First-principles data

With PET-MAD-S 1.6 (machine-learned potential), we obtain for trigonal Al$_3$NP$_2$ (P3m1, #156) a conventional cell volume (6 atoms) of 101.3 Å³ and a volume per atom of 16.88 Å³. With MS2, we obtain for orthorhombic silver copper sulfide (AgCuS) (Cmcm, #63) a conventional cell volume of 212.5 Å³ and a number of atoms in the cell of 12. Calculations on monoclinic Li$_2$HgSiSTe$_3$ (Cm, #8) with HSE06 yield a conventional cell volume of 444.5 Å³ and a number of atoms in the cell of 16. With SCAN+rVV10, we obtain for cubic Ti$_2$Ru$_6$B (Fm$\bar{3}$m, #225) a conventional cell volume (36 atoms) of 476.6 Å³ and a volume per atom of 13.24 Å³. With PET-OMAD-S (machine-learned potential), we obtain for triclinic SnGe$_2$Si$_2$C (P1, #1) a conventional cell volume of 227.4 Å³ and a number of formula units Z of 2. Calculations on tetragonal LaCr$_2$Si$_2$C (P4/mmm, #123) with r2SCAN yield a conventional cell volume of 89.94 Å³ and a number of atoms in the cell of 6. With PBEsol, we obtain for trigonal CdCuS$_2$ (P3m1, #156) a conventional cell volume of 163.9 Å³ and a number of formula units Z of 2. With PBEsol, we obtain for cubic cobalt aluminide (CoAl) (P2$_1$3, #198) a conventional cell volume of 93.86 Å³, a number of formula units Z of 4 and a volume per atom of 11.73 Å³. With PBEsol, we obtain for triclinic BiTeS (P1, #1) a conventional cell volume of 183.0 Å³, a number of formula units Z of 2 and a volume per atom of 30.49 Å³. With r2SCAN, we obtain for cubic TaVW$_2$ (F$\bar{4}$3m, #216) a conventional cell volume of 251.0 Å³ and a number of atoms in the cell of 16. Calculations on TaSe2 (R-3m) with rev-vdW-DF2 yield a conventional cell volume (hexagonal axes) of 396.7 Å³ and a number of formula units Z of 6. Calculations on hexagonal VPd$_3$ (P6$_3$/mmc, #194) with LDA (remark: doubtful) yield a conventional cell volume (8 atoms) of 109.7 Å³ and a volume per atom of 13.71 Å³. With r²SCAN+U+rVV10, we obtain for orthorhombic Ag$_7$V$_2$O$_2$Cl$_9$ (Immm, #71) a conventional cell volume (40 atoms) of 777.6 Å³ and a volume per atom of 19.44 Å³. Calculations on Al4Se3Te3 (P2/m) with LDA yield a conventional cell volume (10 atoms) of 239.6 Å³. With rev-vdW-DF2, we obtain for rhombohedral GeSi$_2$C$_2$ (R3m, #160) a conventional cell volume (hexagonal axes) of 381.4 Å³ and a number of atoms in the cell of 30. With r²SCAN+rVV10, we obtain for monoclinic Ru$_3$P$_4$ (Pm, #6) a conventional cell volume of 1086 Å³ and a number of formula units Z of 11.